Simulation summary

* CuAg (P4/nmm): PET-MAD-S 1.6 (machine-learned potential) unit cell volume 115.3 Å³, number of atoms in the cell 8
* Cs₅P₅Se₁₂ (P4̄): r²SCAN+rVV10 unit-cell volume (44 atoms) 1449 Å³